{"compound": "Fe2Ni3", "space_group": "I4/mmm", "method": "r2SCAN, at 300 K with vibrations", "volume at 300 K with vibrations by r2SCAN [Å³ per atom]": 11.17}
{"compound": "CeH2I3", "space_group": "P-1", "method": "r2SCAN+rVV10 shifted to the HSE06 gap", "refractive index at long wavelengths": 1.84, "electronic permittivity": 3.37, "refractive index at 589 nm": 1.89, "birefringence at long wavelengths": 0.110, "birefringence at 589 nm": 0.133, "Abbe number": 20}
{"compound": "strontium thiocyanate (Sr(SCN)2)", "space_group": "C2/c", "method": "r²SCAN", "r2SCAN gap without the coupling [eV]": 4.24}
{"compound": "BaCuZn2", "space_group": "Cmcm", "system": "+1% biaxial strain in the (100) plane", "method": "r²SCAN", "remark": "doubtful: the average over energy may be far from the value at the Fermi level itself, and can even change the other way", "density of states within about 0.2 eV of the Fermi level [states/eV per atom]": 0.446}
{"compound": "K2AuBr2Cl2", "space_group": "Fmmm", "method": "HSE06", "computed least direct gap [eV]": 1.57, "computed band gap with spin-orbit coupling [eV]": 1.31}
{"compound": "ZrCuSi2", "space_group": "P4/nmm", "method": "r²SCAN", "electron phonon coupling lambda": 0.38, "three lowest branches share of lambda [%]": 12, "superconducting temperature [K]": 0.30, "superconducting temperature anisotropic [K]": 0.34, "superconducting temperature by McMillan's formula [K]": 0.35, "superconducting temperature by Allen and Dynes formula [K]": 0.35}
{"compound": "Sr2VO3", "space_group": "P-3m1", "method": "MACE-MPA-0 (machine-learned potential)", "remark": "not the ground state", "shear modulus (Hill average) [GPa]": 70.01, "Young's modulus (Hill average) [GPa]": 172.9, "elastic constant C11 [GPa]": 192.9, "elastic constant C12 [GPa]": 66.40, "elastic constant C13 [GPa]": 65.04, "elastic constant C33 [GPa]": 200.5}
{"compound": "ordered BaTe0.75Se0.25", "space_group": "Pmmm", "system": "temp. 600 K", "method": "r2SCAN+rVV10", "cubic forces at classical thermal displacements percent of harmonic": 29, "four phonon percent of heat carrying phonons scattering": 23, "tunnelling percent of conductivity": 10}
{"compound": "ScZr3", "space_group": "Pmm2", "method": "MACE-MPA-0 (machine-learned potential)", "shear modulus (Hill average) [GPa]": 40.79, "Young's modulus (Hill average) [GPa]": 104.7, "Poisson's ratio (Hill average)": 0.283, "longitudinal speed of sound in a polycrystal [km/s]": 4.868, "transverse speed of sound in a polycrystal [km/s]": 2.678, "elastic Debye temperature [K]": 311.3}
{"compound": "ZrCuSiAs-type LaMnAsO", "space_group": "P4/nmm", "system": "(102) surface, ending in MnO over As", "method": "r²SCAN", "moment within spheres of topmost atoms (Mn) [μB]": 4.06}
{"compound": "Sc2InSe", "space_group": "R-3m", "method": "r²SCAN", "bulk modulus [GPa]": 75}
{"compound": "NaPoSe2", "space_group": "I41/amd", "method": "PBEsol", "volume [Å³/atom]": 26.5}
{"compound": "C15H18NOP", "space_group": "P21", "method": "r2SCAN+rVV10 shifted to the HSE06 gap", "refractive index at 589 nm (perpendicular to the bc plane)": 1.79, "refractive index at 589 nm (along b)": 1.79, "refractive index at 589 nm (along c)": 1.90}
{"compound": "SiI2Br", "space_group": "C2/m", "method": "HSE06", "computed least direct gap [eV]": 4.09, "computed band gap with spin-orbit coupling [eV]": 3.72, "computed least direct gap with spin-orbit coupling [eV]": 3.84}
{"compound": "Y2SnSe4", "space_group": "Cmcm", "method": "r2SCAN+rVV10", "volume [Å³/atom]": 27.3}
{"compound": "La2Ru2Sn", "space_group": "C2/c", "system": "99Ru Mössbauer spectrum", "method": "r²SCAN", "isomer shift against Ru metal (Ru) [mm/s]": 0.01, "quadrupole coupling (Ru) [mm/s]": -0.08, "field gradient Vzz (Ru) [×10²¹ V/m²]": -0.98, "field gradient's asymmetry (Ru)": 0.88}
{"compound": "BaSrCuSb2", "space_group": "Cmc21", "method": "MACE-MPA-0 (machine-learned potential)", "lowest optical phonon at the zone centre (negative if imaginary) [cm⁻¹]": 38.05}
{"compound": "YZr3", "space_group": "Cmcm", "method": "r²SCAN", "nearest neighbours (Zr–Zr) [Å]": 3.22, "nearest neighbours (Y–Zr) [Å]": 3.26}
{"compound": "amorphous Zr0.76Ta0.24O2.12", "method": "r2SCAN with HSE06's shift", "remark": "a learned potential made the glass", "computed Tauc gap [eV]": 4.950, "refractive index at 633 nm": 2.179}
{"compound": "Ti2NbGe2", "space_group": "P4/mbm", "method": "r²SCAN", "plasma frequency [eV]": 3.36, "rms Fermi velocity [×10⁵ m/s]": 3.84, "resistivity times mean free path [×10⁻¹⁶ Ω m²]": 17.8, "lowest plasma frequency [eV]": 3.14, "highest plasma frequency [eV]": 3.76, "resistivity times mean free path along best axis [×10⁻¹⁶ Ω m²]": 13.6}
{"compound": "TaCoNi6", "space_group": "P4/mmm", "method": "r²SCAN", "plasma frequency [eV]": 2.56, "rms Fermi velocity [×10⁵ m/s]": 1.96, "resistivity times mean free path [×10⁻¹⁶ Ω m²]": 17.1, "lowest plasma frequency [eV]": 2.34, "highest plasma frequency [eV]": 2.96, "resistivity times mean free path along best axis [×10⁻¹⁶ Ω m²]": 12.8}
{"compound": "ordered Sr0.5Ca0.5Cu5", "space_group": "Pmmm", "method": "r²SCAN", "interband ε2 (0.5 eV)": 54, "interband ε2 (0.75 eV)": 26, "interband ε2 (1 eV)": 23, "interband ε2 (1.25 eV)": 20, "interband ε2 (1.5 eV)": 14, "interband ε2 (2 eV)": 9.6}
{"compound": "MgBiO3", "space_group": "R-3", "system": "under biaxial strain of -1% in the (10-10) plane", "method": "LDA", "volume [Å³/atom]": 13.3}
{"compound": "CsKSnTeSe2", "space_group": "P-1", "method": "r2SCAN+rVV10", "quadrupole coupling size (K) [MHz]": 0.968, "highest NQR line (K) [MHz]": 0.504, "field gradient Vzz (Sn) [×10²¹ V/m²]": 12.9, "field gradient's asymmetry (Sn)": 0.82, "field gradient Vzz (Te) [×10²¹ V/m²]": -48.6, "field gradient's asymmetry (Te)": 0.51}